Simulation summary

r²SCAN+U+rVV10 run on CoTa₂F₁₂ (P-1, no. 2) finished: mean field temperature = 0.43 K, Curie Weiss temperature = 0.43 K
r²SCAN+rVV10 run on SiAlON glass (29.9 at.% Si, 10 at.% Al, 30.6 at.% O and 29.4 at.% N) (remark: a learned potential made the glass) finished: density = 2.84 g/cm³
PBEsol run on Pb₃Sn₃Se₄Te₂ (C2/m, no. 12) finished: volume = 29.1 Å³/atom
r2SCAN run on Gd2O2Te (I4/mmm), at 300 K finished: frequency below which heat is carried in 100 nm grains (50%) = 99 cm-1, frequency below which heat is carried in 100 nm grains (90%) = 405 cm-1
PBEsol run on Ta₂Mo₃Ni (R-3m, no. 166) finished: bulk modulus = 245 GPa
r2SCAN run on BaYAgO3 (P21/m) finished: mean Bader charge (Ag) = 0.42 e, mean Bader charge (Ba) = 1.51 e, mean Bader charge (Y) = 2.20 e, mean Bader charge (O) = -1.38 e
r2SCAN run on BaAcCrO4 (I4mm) finished: Neel temperature = 117 K, mean field temperature = 281 K, Curie Weiss temperature = -289 K, magnon bandwidth = 49 meV, fastest magnon speed = 21 km/s
r²SCAN+rVV10 run on TeSe₃O (P1, no. 1) finished: elastic constant (C44) = 6.6 GPa, elastic constant (C55) = 8.7 GPa, elastic constant (C66) = 7.1 GPa, elastic constant (C14) = -4.3 GPa, elastic constant (C15) = 0.4 GPa, elastic constant (C16) = -1.1 GPa
HSE06 run on LiCrUS4 (Imma) finished: calculated band gap = 1.34 eV
r²SCAN+rVV10 run on bilayer with MoO₃ on top of ZrNCl (remark: unreliable, as it has next to no gap) finished: binding energy = 8.75 meV/Å², spacing = 2.98 Å, interface dipole = -0.00821 eV
r2SCAN run on HfPdZn (P4/mmm, no. 123) finished: states at the Fermi level per eV per atom of its element (Hf 5d) = 0.57, states at the Fermi level per eV per atom of its element (Pd 4d) = 0.070, states at the Fermi level per eV per atom of its element (Zn 3d) = 0.009
r²SCAN+rVV10 run on Rb₃Sm₂YTe₆ (C2/m, no. 12) finished: nearest neighbours (Y–Te) = 3.11 Å, nearest neighbours (Sm–Te) = 3.15 Å, nearest neighbours (Rb–Te) = 3.61 Å
r²SCAN+rVV10 shifted to the HSE06 gap run on C₁₂H₁₁NO₂S₂ (P-1, no. 2) finished: onset of direct absorption at 1 per μm = 3.60 eV, calculated onset above band gap = 0.06 eV, onset of direct absorption at 10 per μm = 3.65 eV, direct absorption at 589 nm = 0.00 per μm, efficiency of an ideal solar cell 0.5 μm thick by direct absorption = 0.9 %
r²SCAN+U shifted to the HSE06 gap run on VO₂ (Pbca, no. 61) finished: calculated onset above band gap = 0.28 eV, onset of direct absorption at 10 per μm = 2.25 eV, direct absorption at 589 nm = 0.66 per μm, efficiency of an ideal solar cell 0.5 μm thick by direct absorption = 19.1 %
HSE06 run on BiMg₂VO₆ (Cmcm, no. 63), (010) slab, outermost layer a half layer of O, subsurface BiMg₂, from the bulk band edges finished: surface electron affinity = 1.12 eV
r2SCAN run on ordered Ba₀.₅Sr₀.₅B₆ (Fm-3m, no. 225) finished: states at the Fermi level per eV per atom of its element (Ba 5d) = 0.014, states at the Fermi level per eV per atom of its element (Sr 4d) = 0.012, states at the Fermi level per eV per atom of its element (B 2p) = 0.008
r²SCAN + SOC run on AlSnSe2 (I4/mcm) (remark: The undoped crystal's own electrons and holes change the coefficient by 10 μV/K or more up to 10²¹ per cm³ at 300 K, up to 10²¹ at 600 K and up to 10²¹ at 900 K, and the second set's often at heavier doping and lower temperature too. Those values, of which some even have their sign reversed, hang on the overlap, and on giving electrons and holes the same relaxation time. r2SCAN can close a real gap. HSE06 gives these bands no gap) finished: undoped Seebeck coefficient (a, 300 K) = -35 μV/K, undoped Seebeck coefficient (a, 600 K) = -59 μV/K, undoped Seebeck coefficient (a, 900 K) = -78 μV/K, undoped Seebeck coefficient (c, 300 K) = 7 μV/K, undoped Seebeck coefficient (c, 600 K) = 14 μV/K, undoped Seebeck coefficient (c, 900 K) = 18 μV/K
r2SCAN run on Sc₄Ru₂RhIn (R-3m, no. 166) finished: unscreened plasma energy of free electrons = 4.08 eV, lowest plasmon = 13.04 eV, plasmonic quality −ε1/ε2 at 633 nm = 0.16, sunlight absorbed by an opaque piece = 42 %, daylight through a 10 nm film = 37 %, width of hyperbolic range = 0.00 eV
r2SCAN run on YMgAu (P-62m, no. 189) finished: reflectance (450 nm) = 55 %, reflectance (550 nm) = 64 %, reflectance (633 nm) = 64 %, reflectance (650 nm) = 63 %
PBEsol run on Rb₂AuBr (Cmcm, no. 63), keeping the Rb₂AuCl lattice finished: lowest optical phonon at the zone centre (negative if imaginary) = 18.71 cm⁻¹
HSE06 run on alpha-SnO (P4/nmm), N on O's site next to Y on Sn's site (remark: N_O–Y_Sn(0) has rearranged away from the named sites) finished: net spin moment (charge 0) = 0 μB
r²SCAN+rVV10 run on K₃Ce₂YS₆ (C2/m, no. 12) finished: magnetisation = 0.072 T
HSE06 + SOC run on IrSb3 (Im-3) finished: undoped Seebeck coefficient (600 K) = 388 μV/K, undoped Seebeck coefficient (900 K) = 298 μV/K
GW (G0W0@r²SCAN) run on Mg2SnGeN4 (Pmn21) finished: calculated least direct gap = 3.09 eV, quasiparticle weight at valence top = 0.77, quasiparticle weight at conduction bottom = 0.81, calculated band gap with spin-orbit coupling = 3.09 eV, calculated least direct gap with spin-orbit coupling = 3.09 eV
r2SCAN run on NaBa₃O₂ (P2₁/m, no. 11) (remark: relaxed again into space group Cmcm) finished: resistivity at 300 K = 80.3 μΩ cm
r2SCAN run on LaRhPd4 (Cmmm) finished: electrons per atom (filled shells, Pd 4d) = 9.2, band centre from the Fermi level (filled shells, Pd 4d) = -2.84 eV
HSE06 run on C10H10Br2Cl4N2O2U (C2/m) finished: calculated least direct gap = 4.32 eV, calculated band gap with spin-orbit coupling = 3.98 eV, calculated least direct gap with spin-orbit coupling = 4.02 eV
r²SCAN+rVV10 run on C₈H₁₂O₂ (P-1, no. 2) finished: elastic constant (C44) = 10.5 GPa, elastic constant (C55) = 8.7 GPa, elastic constant (C66) = 5.6 GPa, elastic constant (C14) = -2.7 GPa, elastic constant (C15) = 3.5 GPa, elastic constant (C16) = 0.1 GPa
r²SCAN+rVV10 run on Zn2InPN4 (Pmn21), (010) surface finished: surface energy = 1.43 J/m2
r²SCAN+rVV10 run on C18H20CuN2O4 (P-1) finished: elastic constant (C24) = 0.0 GPa, elastic constant (C25) = -2.4 GPa, elastic constant (C26) = -0.2 GPa, elastic constant (C34) = 6.1 GPa, elastic constant (C35) = 1.6 GPa, elastic constant (C36) = 0.0 GPa
r2SCAN run on K₃Tl₃PtO₈ (R-3m, no. 166) finished: electrons per atom (filled shells, Pt 5d) = 7.6, band centre from the valence band top (filled shells, Pt 5d) = -3.41 eV, electrons per atom (filled shells, O 2p) = 4.9, band centre from the valence band top (filled shells, O 2p) = -2.49 eV
r²SCAN with HSE06 band edges run on ordered Sr₀.₅Ca₁.₅Ge (Pmc2₁, no. 26), missing Ca atom, Wyckoff site 2b, x = 0.5, y = 0.18, z = 0.67 (remark: further charges may be stable) finished: zero phonon line (electron capture at charge +2) = 0.66 eV, relaxation energy (electron capture at charge +2) = 0.44 eV, mean phonon energy (electron capture at charge +2) = 9 meV, lower bound on the Huang Rhys factor (electron capture at charge +2) = 51.1, classical barrier to nonradiative capture (electron capture at charge +2) = 0.03 eV